DFT results

## Al4CON2 in I-42m, at 300 K
r²SCAN results
frequency ω at which the normalized cumulative κ_L reaches 50%: 186 cm^-1
frequency ω at which the normalized cumulative κ_L reaches 90%: 347 cm^-1

## ordered Sr₀.₂₅Ca₀.₇₅Te in Cmmm, no. 65, T/K = 300
r²SCAN+rVV10 results
frequency ω at which the normalized cumulative κ_L reaches 50%: 45 cm^-1
frequency ω at which the normalized cumulative κ_L reaches 90%: 90 cm^-1

## ordered MgSe₀.₅S₀.₅ in I4̄2d, no. 122, T/K = 300
r²SCAN results
frequency ω at which the normalized cumulative κ_L reaches 50%: 52 cm^-1
frequency ω at which the normalized cumulative κ_L reaches 90%: 130 cm^-1

## FePdSbO₆ in P3̄1c, no. 163, T/K = 300
r²SCAN+U results
frequency ω at which the normalized cumulative κ_L reaches 50%: 87 cm^-1
frequency ω at which the normalized cumulative κ_L reaches 90%: 228 cm^-1

## orthorhombic barium disilicide in Pnma, no. 62, T/K = 600
r²SCAN results
frequency ω at which the normalized cumulative κ_L reaches 50%: 31 cm^-1
frequency ω at which the normalized cumulative κ_L reaches 90%: 69 cm^-1

## SrSnTeO₆ in P312, no. 149, T/K = 600
r²SCAN results
frequency ω at which the normalized cumulative κ_L reaches 50%: 70 cm^-1
frequency ω at which the normalized cumulative κ_L reaches 90%: 176 cm^-1

## ordered Ge₀.₅Si₀.₅ in Pmma, no. 51, T/K = 300
r²SCAN results
frequency ω at which the normalized cumulative κ_L reaches 50%: 61 cm^-1
frequency ω at which the normalized cumulative κ_L reaches 90%: 152 cm^-1

## MnV₂TeO₇ in P1̄, no. 2, T/K = 600
r²SCAN+U results
frequency ω at which the normalized cumulative κ_L reaches 50%: 48 cm^-1
frequency ω at which the normalized cumulative κ_L reaches 90%: 162 cm^-1

## zhangpeishanite (barium fluorochloride), T/K = 300
r²SCAN results
frequency ω at which the normalized cumulative κ_L reaches 50%: 53 cm^-1
frequency ω at which the normalized cumulative κ_L reaches 90%: 132 cm^-1

## NdZnSbO in P4/nmm, no. 129, T/K = 300
r²SCAN results
frequency ω at which the normalized cumulative κ_L reaches 50%: 52 cm^-1
frequency ω at which the normalized cumulative κ_L reaches 90%: 349 cm^-1

## Ba₂CaWN₄ in Fddd, no. 70, T/K = 300
r²SCAN results
frequency ω at which the normalized cumulative κ_L reaches 90%: 364 cm^-1

## SrTi(PO₄)₂ in C2/c, no. 15, T/K = 600
r²SCAN results
frequency ω at which the normalized cumulative κ_L reaches 50%: 70 cm^-1
frequency ω at which the normalized cumulative κ_L reaches 90%: 490 cm^-1

## lithium indium molybdate in C2/c, no. 15, T/K = 300
r²SCAN results
frequency ω at which the normalized cumulative κ_L reaches 50%: 69 cm^-1
frequency ω at which the normalized cumulative κ_L reaches 90%: 241 cm^-1

## TmAgTe2 in P-421m, at 300 K
r²SCAN+rVV10 results
frequency ω at which the normalized cumulative κ_L reaches 50%: 23 cm^-1
frequency ω at which the normalized cumulative κ_L reaches 90%: 70 cm^-1

## CrTiVSe₄ in Cm, no. 8, T/K = 600
r²SCAN results
frequency ω at which the normalized cumulative κ_L reaches 50%: 62 cm^-1
frequency ω at which the normalized cumulative κ_L reaches 90%: 132 cm^-1

## copper(II) tantalate in P1̄, no. 2, T/K = 300
r²SCAN results
frequency ω at which the normalized cumulative κ_L reaches 50%: 62 cm^-1
frequency ω at which the normalized cumulative κ_L reaches 90%: 234 cm^-1

## Cs₂SnAs₂O₆ in P3̄m1, no. 164, T/K = 300
r²SCAN results
frequency ω at which the normalized cumulative κ_L reaches 50%: 81 cm^-1
frequency ω at which the normalized cumulative κ_L reaches 90%: 257 cm^-1

## Fe₃Ga₄ in C2/m, no. 12, T/K = 300
r²SCAN results
frequency ω at which the normalized cumulative κ_L reaches 50%: 45 cm^-1
frequency ω at which the normalized cumulative κ_L reaches 90%: 163 cm^-1

## LaHfNbO₆ in P3̄1c, no. 163, T/K = 300
r²SCAN results
frequency ω at which the normalized cumulative κ_L reaches 50%: 51 cm^-1
frequency ω at which the normalized cumulative κ_L reaches 90%: 181 cm^-1

## ordered Mg₀.₁₂₅Zn₀.₈₇₅O in Cm, no. 8, T/K = 600
r²SCAN results
frequency ω at which the normalized cumulative κ_L reaches 50%: 65 cm^-1
frequency ω at which the normalized cumulative κ_L reaches 90%: 132 cm^-1

## chalcostibite copper antimony disulfide, T/K = 300
r²SCAN+rVV10 results
frequency ω at which the normalized cumulative κ_L reaches 50%: 37 cm^-1
frequency ω at which the normalized cumulative κ_L reaches 90%: 71 cm^-1

## gallium niobate in Pnc2, no. 30, T/K = 300
r²SCAN results
frequency ω at which the normalized cumulative κ_L reaches 50%: 76 cm^-1
frequency ω at which the normalized cumulative κ_L reaches 90%: 290 cm^-1

## V₃Se₄ in C2/m, no. 12, T/K = 600
r²SCAN results
frequency ω at which the normalized cumulative κ_L reaches 50%: 67 cm^-1
frequency ω at which the normalized cumulative κ_L reaches 90%: 148 cm^-1

## alpha-FeSO4 in Cmcm, at 300 K
r²SCAN+U results
frequency ω at which the normalized cumulative κ_L reaches 50%: 86 cm^-1
frequency ω at which the normalized cumulative κ_L reaches 90%: 185 cm^-1